Within DFT-r2SCAN, Y2AgAu4Al3 (P-4m2) is found to have a worst-axis ρ_0λ of 24.2 ×10⁻¹⁶ Ω m².

Ta₆CrGa₂ (P-62m) was studied in DFT-r2SCAN, where its worst-axis ρ_0λ equals 26.6 ×10⁻¹⁶ Ω m².